ordered Ga0.25Al0.75As0.25P0.75 (P3m1) by HISS+SOC → theoretical E_gap 2.22 eV
V2MoFe (Fm-3m) by HISS → theoretical E_gap 0.00 eV